Calculations on Mg5InGa6Al3Te20 [C2] with r²SCAN yield a magnetic moment of 0.00 μB/formula unit. With r2SCAN+rVV10, we obtain for IrCo2Cu2Al [Imm2, no. 44] (remark: another spin order may be lower) a magnetic moment per formula unit of 4.24 μB. With AM05, we obtain for L21 Cu2MnIn a net magnetic moment of 3.7 μB/formula unit. With OFR2, we obtain for MnCoPt6Pd2Ni2 [Pm, no. 6] (remark: another spin order may be lower) a net magnetisation of 9.56 μB per formula unit. Calculations on Ti5Mn4Co [P4/mmm, no. 123] with GGA-PBEsol yield a net magnetisation of 1.76 μB per formula unit. Calculations on Fe7Ti5O18 [P1] with r²SCAN (remark: the magnetic order is undecided) yield a magnetic moment per formula unit of 20.00 μB. Calculations on full-Heusler Ru2VSi with vdW-DF2 (remark: in its own antiferromagnetic order) yield a net magnetic moment of 0.00 μB/formula unit. Calculations on Ti8Nb3SbO26 [P2/m, no. 10] with r²SCAN yield a magnetic moment of 0.00 μB/formula unit.